Computed values

* monoclinic Sn₃MnS₆ in P2₁/m: r²SCAN shifted to the HSE06 gap calculated onset above band gap 0.11 eV, onset of direct absorption at 10 per μm 1.84 eV, direct absorption at 589 nm 14 per μm, efficiency of an ideal solar cell 0.5 μm thick by direct absorption 29.5 %
* tetragonal PdTl₂LiF₆ in I4/mmm: r²SCAN shifted to the HSE06 gap calculated onset above band gap 0.23 eV, onset of direct absorption at 10 per μm 2.85 eV, direct absorption at 589 nm 0.00 per μm, efficiency of an ideal solar cell 0.5 μm thick by direct absorption 11.5 %
* triclinic CePbLi₂Cl₈ in P1̄: r²SCAN+rVV10 shifted to the HSE06 gap calculated onset above band gap 0.21 eV, onset of direct absorption at 10 per μm 2.51 eV, direct absorption at 589 nm 0.00 per μm, efficiency of an ideal solar cell 0.5 μm thick by direct absorption 13.2 %
* CaSc2Te4 in Cmcm: r²SCAN+rVV10 shifted to the HSE06 gap calculated onset above band gap 0.76 eV, onset of direct absorption at 10 per μm 2.16 eV, direct absorption at 589 nm 7.9 per μm, efficiency of an ideal solar cell 0.5 μm thick by direct absorption 10.5 %
* orthorhombic CuC₆N₂H₄SCl in Ima2: r²SCAN+rVV10 shifted to the HSE06 gap calculated onset above band gap 0.09 eV, onset of direct absorption at 10 per μm 1.88 eV, efficiency of an ideal solar cell 0.5 μm thick by direct absorption 25.9 %
* trigonal IrZnTeO₆ in P3̄1c: r²SCAN shifted to the HSE06 gap calculated onset above band gap 0.07 eV, onset of direct absorption at 10 per μm 1.42 eV, efficiency of an ideal solar cell 0.5 μm thick by direct absorption 28.9 %
* CsNiMnCl6 in C2: r²SCAN+U+rVV10 shifted to the HSE06 gap calculated onset above band gap 0.03 eV, direct absorption at 589 nm 0.00 per μm, efficiency of an ideal solar cell 0.5 μm thick by direct absorption 17.2 %
* trigonal zinc telluride in P3̄m1: r²SCAN+rVV10 shifted to the HSE06 gap calculated onset above band gap 0.91 eV, onset of direct absorption at 10 per μm 2.94 eV, direct absorption at 589 nm 0.15 per μm, efficiency of an ideal solar cell 0.5 μm thick by direct absorption 8.3 %